First-principles data

According to r²SCAN+rVV10 with HSE06 band edges, P63mc CdSe(10-10) on Pnma SrCaGe(001) has a valence band offset of CdSe with respect to SrCaGe of -1.66 eV and a conduction band offset of CdSe with respect to SrCaGe of -1.06 eV. At the r²SCAN+rVV10 with HSE06 band edges level, MgAl2C2(0001) (P-3m1) deposited on BaTiO3(100) (P4mm) shows a valence band offset of MgAl2C2 with respect to BaTiO3 of 2.83 eV and a conduction band offset of MgAl2C2 with respect to BaTiO3 of 2.07 eV. At the r²SCAN+rVV10 with HSE06 band edges level, CaHBr(001) (P4/nmm) deposited on GaSe(0001) (P63/mmc) shows a valence band offset of CaHBr with respect to GaSe of -1.98 eV and a conduction band offset of CaHBr with respect to GaSe of 1.38 eV. According to r²SCAN+rVV10, ZnSnSb2(110) (I-42d) deposited on CdSe(110) (F-43m) (remark: not checked against measurements) has a valence band offset of ZnSnSb2 with respect to CdSe of 1.35 eV and a conduction band offset of ZnSnSb2 with respect to CdSe of 0.48 eV. At the r²SCAN+rVV10 level, AlInAs2(001) (P-4m2) [zincblende (100)] deposited on MgGeAs2(001) (I-42d) (remark: not checked against measurements) shows a valence band offset of AlInAs2 with respect to MgGeAs2 of -0.04 eV and a conduction band offset of AlInAs2 with respect to MgGeAs2 of -0.12 eV. According to r²SCAN+rVV10 with HSE06 band edges, SiC(110) (F-43m) deposited on La2Hf2O7(110) (Fd-3m) has a valence band offset of SiC with respect to La2Hf2O7 of 1.35 eV and a conduction band offset of SiC with respect to La2Hf2O7 of -2.33 eV. According to r²SCAN+rVV10 with HSE06 band edges, P4/nmm NdOCl(001) on Fd-3m Si(100), fit 4 (remark: 4f levels left out) has a valence band offset of NdOCl with respect to Si of -2.94 eV and a conduction band offset of NdOCl with respect to Si of 1.89 eV. According to r²SCAN+rVV10 with HSE06 band edges, Y2SiO5(20-1) (C2/c) deposited on ZrS2(0001) (P-3m1) has a valence band offset of Y2SiO5 with respect to ZrS2 of -1.79 eV and a conduction band offset of Y2SiO5 with respect to ZrS2 of 3.10 eV. At the r²SCAN+rVV10 with HSE06 band edges level, Fm-3m AgBr(100) on F-43m AlAs(100) shows a valence band offset of AgBr with respect to AlAs of -1.67 eV and a conduction band offset of AgBr with respect to AlAs of -1.71 eV. According to r²SCAN+rVV10 with HSE06 band edges, Bi2Se3(0001) (R-3m) deposited on La2O2Se(0001) (P-3m1) has a valence band offset of Bi2Se3 with respect to La2O2Se of -0.77 eV. According to r²SCAN+rVV10 with HSE06 band edges, Sc2Se3(001) (Fddd) deposited on BP(110) (F-43m) has a valence band offset of Sc2Se3 with respect to BP of -0.13 eV and a conduction band offset of Sc2Se3 with respect to BP of -0.83 eV. At the r²SCAN+rVV10 with HSE06 band edges level, AlInP2(112) (P-4m2) [zincblende (110)] deposited on AlInAs2(100) (P-4m2) [zincblende (110)], coincidence cell 4 (remark: not checked against measurements) shows a valence band offset of AlInP2 with respect to AlInAs2 of -0.60 eV and a conduction band offset of AlInP2 with respect to AlInAs2 of 0.19 eV. At the r²SCAN+rVV10 with dielectric-dependent hybrid r²SCAN band edges level, I-42d CuAlTe2(110) on I-42d CuGaTe2(110) shows a valence band offset of CuAlTe2 with respect to CuGaTe2 of -0.34 eV. According to r²SCAN+rVV10 with HSE06 band edges, ScNbO4(110) (P2/c) deposited on Si2N2O(110) (Cmc21), coincidence cell 2 has a valence band offset of ScNbO4 with respect to Si2N2O of -1.41 eV and a conduction band offset of ScNbO4 with respect to Si2N2O of -2.92 eV. According to r²SCAN+rVV10 with HSE06 band edges, Pnma NdRhO3(100) on P63mc ZnO(10-10) (remark: 4f levels left out) has a valence band offset of NdRhO3 with respect to ZnO of 1.17 eV and a conduction band offset of NdRhO3 with respect to ZnO of 0.911 eV. According to r²SCAN+rVV10 with HSE06 band edges, F-43m AlAs(110) on Pnma SrZnO2(100) has a valence band offset of AlAs with respect to SrZnO2 of 0.600 eV and a conduction band offset of AlAs with respect to SrZnO2 of -1.28 eV. According to r²SCAN+rVV10 with HSE06 band edges, Pm-3m CsBr(110) on P63/mmc MoSe2(0001) has a valence band offset of CsBr with respect to MoSe2 of -0.96 eV and a conduction band offset of CsBr with respect to MoSe2 of 3.21 eV. According to r²SCAN+rVV10 with HSE06 band edges, ZnSe(110) (F-43m) deposited on CaTiO3(010) (Pnma), coincidence cell 4 has a valence band offset of ZnSe with respect to CaTiO3 of 1.13 eV and a conduction band offset of ZnSe with respect to CaTiO3 of -0.454 eV. At the r²SCAN+rVV10 level, AlGaAs2(112) (P-4m2) [zincblende (110)] deposited on Si3Ge(112) (P-4m2) [diamond structure (110)] (remark: not checked against measurements) shows a valence band offset of AlGaAs2 with respect to Si3Ge of -0.42 eV and a conduction band offset of AlGaAs2 with respect to Si3Ge of 0.49 eV. According to r²SCAN+rVV10 with HSE06 band edges, P42/nmc ZrO2(100) on P21/m ZrSe3(001), fit 2 has a valence band offset of ZrO2 with respect to ZrSe3 of -0.500 eV and a conduction band offset of ZrO2 with respect to ZrSe3 of 4.25 eV. At the r²SCAN+rVV10 with HSE06 band edges level, ZnSe(110) (F-43m) deposited on Sr2Ta2O7(010) (Cmcm) shows a valence band offset of ZnSe with respect to Sr2Ta2O7 of 2.68 eV and a conduction band offset of ZnSe with respect to Sr2Ta2O7 of 0.660 eV. At the r²SCAN+rVV10 with HSE06 band edges level, F-43m InP(110) on Pnma Sb2Se3(100) shows a valence band offset of InP with respect to Sb2Se3 of 0.683 eV and a conduction band offset of InP with respect to Sb2Se3 of 0.724 eV. According to r²SCAN+rVV10 with HSE06 band edges, Ga2O3(10-11) (R-3c) deposited on HfGeO4(001) (I41/a) has a valence band offset of Ga2O3 with respect to HfGeO4 of 0.55 eV and a conduction band offset of Ga2O3 with respect to HfGeO4 of -1.06 eV. According to r²SCAN+rVV10 with HSE06 band edges, R-3m BaSiF6(11-20) on P-6m2 InSe(0001) has a valence band offset of BaSiF6 with respect to InSe of -4.75 eV and a conduction band offset of BaSiF6 with respect to InSe of 4.46 eV.